First-principles data

Formula & Symmetry & Method & Result \\
\hline
Au3CsSe2 & P-3m1 & DFT-PBEsol & unit cell volume 177.4 Å³; number of atoms in the cell 6 \\
PZT 50/50 & R3m & DFT-PBE & volume of the conventional unit cell (hexagonal axes, 30 atoms) 415.6 Å³ \\